First-principles data

K2HgSnSe4 (space group I-42m) by Boltzmann equation in r2SCAN → proportion of κ_L due to wave-like phonon tunnelling at 300 K (Boltzmann equation, r2SCAN) 16.94 %, lattice thermal conductivity anisotropy κ_max/κ_min at 300 K (r2SCAN) 2.64, lattice thermal conductivity along the least conductive direction at 300 K (r2SCAN) 0.44 W/m·K, mean fractional phonon linewidth ⟨Γ/ω⟩ at T = 300 K from r²SCAN 6.7 %, κ_l,avg (300 K, phonon BTE, r2SCAN) 0.68 W/m·K
Li2CeCmMo4O16 (space group P-4) by r2SCAN+U → Ce-projected spin moment magnitude from a calculation with spin-orbit coupling 0.93 Bohr magnetons, abs(m_s) on Cm (SOC) 6.29 Bohr magnetons, net spin magnetic moment including spin–orbit interaction 7.82 μB per formula unit
Co2MnAl (space group P4/mmm) by r²SCAN → volume dependence of the magnetic moment, ∂ln m/∂ln V 0.51, bulk modulus 197 GPa
BaOs2B2 (space group I4/mmm) by r²SCAN → B_0 101 GPa
Ba7PdAu4 (space group Cm) by r²SCAN → main component V_zz of the EFG tensor at Pd -1.10 ×10²¹ V/m², magnitude of the Pd quadrupole coupling constant 17.5 MHz, highest zero-field quadrupole resonance frequency of the Pd nuclei 5.20 MHz
MgIr2Si2 (space group I4/mmm), 193Ir Mössbauer spectrum by r²SCAN → iridium isomer shift referenced to metallic iridium 1.03 mm/s
BaAgAuGeSe4 (space group C2) by r2SCAN+rVV10 → formation energy -0.81 eV per atom
iron cobaltite (Co2FeO4) (space group Imma) by r²SCAN → B_0 202 GPa
Ba3V2O8 (space group R-3m) by PBE0 → highest zone-centre mode frequency (LO/TO splitting included) 962 cm-1
hexagonal lanthanum(III) bromide, at a temperature of 600 K by r2SCAN+rVV10 → median free path ℓ of the phonons that carry heat 5.3 nm, median group speed of heat-conducting phonon modes 1.7 km s⁻¹, median τ of heat-carrying phonons 2.7 ps
NiTi6N4 (space group I4/mmm) by r²SCAN → largest local moment 0.67 Bohr magnetons, magnetisation μ_0M 0.00 T, magnitude of the spin polarization at the Fermi level 0.00 %, energetic preference for ferromagnetism over the lowest-lying alternative ordering -40 meV per magnetic atom
Na2ScCrS4 (space group P2/m) by r²SCAN → Sc 3d PDOS per atom integrated over occupied states 1.6, Cr 3d PDOS per atom integrated over occupied states 4.6, chromium 3d band centre (filled states only, valence band top at zero) -1.90 eV, S 3p PDOS per atom integrated over occupied states 4.9, sulfur 3p band centre (filled states only, valence band top at zero) -2.26 eV
Ca3CoAl4O10 (space group Pca21) by r2SCAN+U → formation energy -3.15 eV per atom
ZrTaSn2Se8 (space group P2/m), neutral Zr interstitial, 36-atom cell by r2SCAN+D3(BJ) → maximum host-atom displacement 0.301 Å
HfTiPd4 (space group C2/m) by r²SCAN → magnitude of the Ti quadrupole coupling constant 8.48 MHz, highest zero-field quadrupole resonance frequency of the Ti nuclei 1.78 MHz
Zr2ZnAs (space group P21/m) by r²SCAN → elastic shear modulus 76.9 GPa, Young's modulus (Y) 193 GPa, Poisson ratio (ν) 0.25, mass per unit volume 7.22 g/cm^3, bulk modulus 129 GPa, universal anisotropy 0.68
Rb2PtS2 (space group Immm) by r2SCAN+rVV10 → centroid of the Rb-projected phonon DOS 83 cm-1, centroid of the Pt-projected phonon DOS 116 cm-1, centroid of the S-projected phonon DOS 250 cm-1
VNiRh2 (space group R-3m) by PBEsol+DMFT at 600 K with a fixed double counting, paramagnetic → paramagnetic DMFT band gap 0.0 eV, m*/m_band (DMFT) 1.43, Sommerfeld coefficient γ per formula unit from DMFT 11.2 mJ/(mol K²), largest DMFT instantaneous local moment m_inst along the spin quantisation axis 1.88 Bohr magnetons, DMFT long-time local moment along one axis in the paramagnetic state, maximum over sites 0.20 Bohr magnetons
Y2OsAgC (space group P4/mmm) by HISS → lowest ω_opt(Γ) (< 0 if imaginary) 49.07 cm-1
Ba15SrBi8Al8O48 (space group R3m) by r²SCAN → mean atomic volume 13.8 A^3/atom
Mn2Co4Ga2C (space group I4/mmm) by r²SCAN → magnetisation μ_0M 1.15 T, electron spin polarisation at ε_F 90 %
CuC2N3 (space group Cmcm) by r2SCAN and r2SCAN+rVV10 → high-frequency dielectric constant ε_∞ 4.40, phonon contribution to the static permittivity 1.20, refractive index n 2.10, optical anisotropy Δn 0.918, below-bandgap Fresnel reflectance 0.125, electronic polarizability 9.65 Å³ per formula unit
Zn3ScAlO6 (space group R3m) by r²SCAN → mean atomic volume 11.2 A^3/atom
Al0.1875Ga0.8125As0.9375Sb0.0625/GaAs0.875P0.125 on AlAs(001) by HSE06 with spin–orbit coupling → CBO (GaAs0.875P0.125 relative to Al0.1875Ga0.8125As0.9375Sb0.0625) -0.0423 eV, VBO (Al0.1875Ga0.8125As0.9375Sb0.0625 relative to GaAs0.875P0.125) 0.0195 eV, calculated bandgap of Al0.1875Ga0.8125As0.9375Sb0.0625 1.39 eV, calculated bandgap of GaAs0.875P0.125 1.37 eV